Q: What does r²SCAN+rVV10 give for the sodium silver bromide NaAg₄Br₆ in Amm2, no. 38?
A: The E above hull is 20 meV atom⁻¹, the cohesive energy of the solid is 2.71 eV/atom, the electronic density of states at the Fermi level N(EF) is 0.43 per eV per atom, the Sommerfeld parameter γ from the bare DOS at EF is 11.1 mJ/(mol K²) and the volumetric mass density is 5.64 g cm⁻³.

Q: What does DFT (r2SCAN) give for Ag4In3Sn in Pmm2?
A: The E above hull is 68 meV atom⁻¹, the cohesive energy of the solid is 2.73 eV/atom, the electronic density of states at the Fermi level N(EF) is 0.29 per eV per atom, the Sommerfeld parameter γ from the bare DOS at EF is 5.52 mJ/(mol K²), the volumetric mass density is 8.71 g cm⁻³ and the DFT+SOC formation energy is 0.016 eV/atom.

Task: estimate the DFT (r2SCAN) result for intermetallic Mg₆Pd₃Ag in P2₁/m, no. 11.
Answer: E above hull 22 meV atom⁻¹, cohesive energy of the solid 3.02 eV/atom, electronic density of states at the Fermi level N(EF) 0.32 per eV per atom, Sommerfeld parameter γ from the bare DOS at EF 7.6 mJ/(mol K²) and volumetric mass density 5.54 g cm⁻³

Q: What does DFT (r2SCAN) give for the calcium lanthanum copper silicide CaLaCuSi₃ in Fmmm, no. 69?
A: The E above hull is 1 meV atom⁻¹, the cohesive energy of the solid is 4.67 eV/atom, the electronic density of states at the Fermi level N(EF) is 0.40 per eV per atom, the Sommerfeld parameter γ from the bare DOS at EF is 5.58 mJ/(mol K²) and the volumetric mass density is 4.34 g cm⁻³.